{"compound": "Mn5Fe3Si16", "space_group": "P4/mmm", "method": "r2SCAN", "remark": "the magnetic order is undecided", "net moment [μB per atom]": 0.10}
{"compound": "Sc2Ni3B6", "space_group": "Cmmm", "method": "r2SCAN", "net moment [μB per atom]": 0.00}